Computed values

C6H3B3F9K3 [P-1], (001) surface, F-terminated, with F and B beneath, from the bulk band edges | r2SCAN+rVV10 | surface ionization energy 6.9 eV